Calculated properties

We ran r²SCAN on ScNi6Al6 (Immm, #71) and found that its elastic constant C44 is 60.4 GPa, its elastic constant C55 is 102 GPa and its elastic constant C66 is 68.3 GPa. When Y2VO5 (C2/c) is calculated with r2SCAN+U, the elastic constant C44 is 44.6 GPa, the elastic constant C55 is 62.9 GPa, the elastic constant C66 is 37.3 GPa, the elastic constant C15 is -0.3 GPa, the elastic constant C25 is -0.6 GPa and the elastic constant C35 is 19.6 GPa.